- half-Heusler InLiGe (No. 216): PBE conventional cell volume (Z = 4) 264.5 Å³
- tetragonal BeN2H4 (No. 122): r2SCAN unit-cell volume (28 atoms) 199.4 Å³
- rhombohedral Al4AuPd3Ca4Ge4 (No. 160): r2SCAN volume of the conventional unit cell (hexagonal axes, Z = 3) 1010 Å³
- orthorhombic NbAg3S2Te2 (No. 35): PET-OMat-S (machine-learned potential) volume of the unit cell (16 atoms) 447.8 Å³, volume per atom 27.99 Å³
- antifluorite disodium sulfide (No. 225): PBE volume of the conventional unit cell 283.1 Å³, number of formula units Z 4
- tetragonal AlGaAg2O4 (No. 82): vdW-DF conventional cell volume 227.6 Å³, number of atoms in the cell 16
- Ti2CuSb3 (P-4m2): PBE unit cell volume 120.0 Å³, number of atoms in the cell 6, volume per atom 20.00 Å³
- hexagonal beryllium (No. 194): PBEsol volume of the unit cell (2 atoms) 15.71 Å³, volume per atom 7.855 Å³
- Ce3Ga3Ge2O10S3 (P-62c): r2SCAN+rVV10 volume of the conventional unit cell (Z = 2) 648.1 Å³, volume per atom 15.43 Å³
- tetragonal Zn2AuRe (No. 123): PBEsol conventional cell volume (Z = 1) 58.46 Å³
- Ce2Mn3Cu9P7 (P-6): r2SCAN unit cell volume 306.8 Å³, number of atoms in the cell 21
- hexagonal Tl3Cl2I (No. 187): MACE-MPA-0 (machine-learned potential) conventional cell volume (Z = 1) 230.3 Å³, volume per atom 38.39 Å³